r2SCAN run on Sc3Mn2RhSi3 (Amm2) finished: shear modulus G = 78.2 GPa, E = 190 GPa, ν = 0.22, D_calc = 4.88 g/cm^3, bulk modulus = 111 GPa, elastic anisotropy index Aᵁ = 0.22
PET-OMat-S (machine-learned potential) run on Pt4GeSi (P4/mmm) (remark: without LO-TO splitting) finished: highest optical phonon frequency at Γ = 372 cm^-1
r2SCAN run on La4Cu2O (I4/mmm) finished: ε_1 at 633 nm = -3.2, imaginary part of the dielectric function at 633 nm = 17
SevenNet-0+D3(BJ) (machine-learned potential) run on ZnSc2ZrN4 (I-4) finished: average volume per atom = 14.2 A^3/atom
PBEsol run on CoNiCu2 (P3m1), (11-20) surface, 3.7 Å film finished: mean NN distance = 2.353 Å, film thickness measured between the outermost atomic centers = 2.427 Å, shortest nearest-neighbor distance = 2.158 Å
r²SCAN+rVV10 run on VSeCl (C2/m) finished: m_e*[010] = 2.5 m₀, electron effective mass m_e* at 2° from c = 3.3 m₀, electron effective mass at 2° from the normal to the bc plane = 30 m₀
r2SCAN run on Y6InSe3S2 (C2/m) finished: magnitude of C_Q(S) = 1.27 MHz, S NQR frequency ν_NQR (highest line) = 0.723 MHz
r²SCAN+U+rVV10 run on VSbF2 (C2/m) finished: occupation n_2p per F atom = 5.6, barycentre of the filled part of the F 2p band referenced to the Fermi energy = -7.31 eV
r2SCAN run on Mn2RhSe4 (Cm) finished: phonon contribution to the Helmholtz free energy (T = 50 K) = 27 meV atom⁻¹, phonon contribution to the Helmholtz free energy (T = 100 K) = 23 meV atom⁻¹, phonon contribution to the Helmholtz free energy (T = 298 K) = -31 meV atom⁻¹, phonon contribution to the Helmholtz free energy (T = 600 K) = -174 meV atom⁻¹, phonon contribution to the Helmholtz free energy (T = 1000 K) = -423 meV atom⁻¹
r2SCAN run on PON(110) (Cc) finished: surface energy σ = 1.29 J m-2
r2SCAN run on Nb2VRu9 (P4/mmm) finished: N_4d(E_F) of Nb in states/(eV·Nb atom) = 0.56, N_3d(E_F) of V in states/(eV·V atom) = 1.03, N_4d(E_F) of Ru in states/(eV·Ru atom) = 1.01
r2SCAN run on V2InC (P6_3/mmc) finished: unscreened free-electron (Drude) plasma energy = 3.66 eV, minimum Drude plasma frequency over polarization directions = 3.13 eV, lowest plasmon energy = 12.89 eV, fraction of incident sunlight absorbed by an opaque specimen = 48 %, daylight transmission at 10 nm thickness = 19 %, bandwidth of hyperbolic dispersion = 0.00 eV